At the r2SCAN+rVV10 level, trigonal Rb<sub>2</sub>Sn<sub>2</sub>BiP (space group #156) shows a 6s orbital population per Bi atom (occupied states) of 1.7, an occupied Bi 6s band centre relative to E<sub>F</sub> of -10.90 eV, a 6p orbital population per Bi atom (occupied states) of 3.6, an occupied Bi 6p band centre relative to E<sub>F</sub> of -2.49 eV, a 3p orbital population per P atom (occupied states) of 3.9 and an occupied P 3p band centre relative to E<sub>F</sub> of -3.07 eV. At the r2SCAN+rVV10 shifted to the HSE06 gap level, CsInCl2F2 (space group P4/mmm) shows a threshold energy for direct absorption of 1 per micrometer of 5.44 eV, a calculated optical absorption onset relative to E<sub>g</sub> of 0.36 eV, a threshold energy for direct absorption of 10 per micrometer of 6.40 eV, a direct-transition absorption coefficient α(589 nm) of 0.00 per μm and an ideal solar cell efficiency for a 0.5 μm thick absorber with direct absorption only of 0.0 %. At the DFT (LDA) level, hexagonal boron monophosphide (space group #194) ((0001)-plane biaxial strain: +1.5%, cell clamped out of plane) shows an electron effective mass of 0.47 m0. In experiments on unstrained BP (zincblende, F-43m), the electron mass is 0.67 m_e (300 K). At the DFT-HSE06 level, the (100) facet of tetragonal V<sub>3</sub>Mo<sub>4</sub> (space group #139) (d<sub>slab</sub> = 7.6 Å) shows an E<sub>vac</sub> − E<sub>F</sub> of 3.76 eV. According to DFT-r2SCAN, tetragonal MgAg<sub>5</sub>Ga (space group #123) has a real part of the dielectric constant at a wavelength of 633 nm of -21 and an optical dielectric constant (imaginary part, 633 nm) of 8.2. According to r2SCAN+rVV10, monolayer PdS2 on Al(111) (remark: the sheet didn't stay whole) has an unrelaxed work of adhesion of 1.921 J m-2, an interlayer spacing at the contact of 2.631 Å, a contact work function of 4.098 eV and a vacuum level shift on adding the 2D layer of 1.206 eV. At the r2SCAN+rVV10 level, CdAl4Sb4S (space group R3m) shows an average Bader volume per Cd atom of 23.6 Å³, an average Bader volume per Al atom of 9.5 Å³, an average Bader volume per Sb atom of 47.5 Å³ and an average Bader volume per S atom of 31.9 Å³. At the DFT-r2SCAN level, trigonal Ba<sub>3</sub>ScSn<sub>2</sub>O<sub>9</sub> (space group #164) shows an elastic shear modulus of 82.5 GPa, a Young's modulus E of 208 GPa, a lateral contraction ratio ν of 0.26, a D<sub>calc</sub> of 6.49 g/cm3, a bulk modulus of elasticity of 146 GPa and an elastic anisotropy index Aᵁ of 0.03. According to r2SCAN shifted to the HSE06 gap, KNa3Cu2P2 (space group Pm) has an index of refraction at 36° to the a-axis for a wavelength of 589 nm of 2.67, a RI at 589 nm (50° from the c axis) of 3.16 and a refractive index along the b axis at 589 nm of 5.11. According to DFT-r2SCAN, orthorhombic BaCa<sub>2</sub>Sn (space group #63) has a B<sub>0</sub> of 22 GPa. According to DFT-HSE06, monoclinic ZnTi<sub>2</sub>O<sub>2</sub>(AsO<sub>4</sub>)<sub>2</sub> (space group #14) has a calculated minimum direct band gap of 4.95 eV. According to SevenNet-0 (machine-learned potential), rhombohedral Lu<sub>3</sub>InO<sub>6</sub> (space group #148) has a Voigt–Reuss–Hill shear modulus of 60.05 GPa, a VRH-averaged elastic modulus E of 158.6 GPa, a single-crystal elastic constant C11 of 241.1 GPa, a single-crystal elastic constant C12 of 98.16 GPa, a single-crystal elastic constant C13 of 113.4 GPa and a single-crystal elastic constant C33 of 196.8 GPa.